Calculations on Se substituting for S (next to 1 Mo and 2 W) in a sheet of WMoS2Te2 (1 in 12) with MS-B86bl (remark: doubtful) yield an ionization energy of 4.37 eV.

Calculations on Al₆GaP₄As₃ (R3m) (-2% isotropic strain within the (112̄0) plane) with HSE yield a computed band gap of 1.74 eV.

Calculations on CeLi₃S₃ (R3̄) with HSE yield a computed least direct gap of 3.47 eV.

With r²SCAN, we obtain for Mg4IrPdSi2 (P-6m2) a rms displacement along one axis at 298 K (Mg) of 0.092 Å, a rms displacement along one axis at 298 K (Ir) of 0.062 Å, a rms displacement along one axis at 298 K (Pd) of 0.074 Å and a rms displacement along one axis at 298 K (Si) of 0.081 Å.

Calculations on IrAlCoO₆ (P3̄1c) with r2SCAN+U yield a states at Fermi level with spin-orbit coupling of 0.19 per eV per atom.

Calculations on Ag at the Cu position (next to 2 Co, 6 Cu and 6 Ti) in Cu₃CoTi₄ (P4mm) (substituted fraction x = 1/12) with PET-OMAD-S (machine-learned potential) yield a substitution energy of 0.48 eV.

With HSE, we obtain for Ni at the Ca position in orthorhombic CaSiN₂ (8c (0.24, 0.51, 0.57)) a transition level above valence band (0/-1) of 2.07 eV, a transition level below conduction band (0/-1) of 2.67 eV, a transition level above valence band (-1/-2) of 3.41 eV and a transition level below conduction band (-1/-2) of 1.34 eV.

Calculations on a Hf–vacancy defect pair (Hf_In–V_Zn) in ZnGaInO₄ (P2/m) (alloy in an ordered configuration) with HSE (remark: the host may rearrange around v_Zn(0)) yield a binding energy (positive if they attract) (between neutral defects) of 2.44 eV.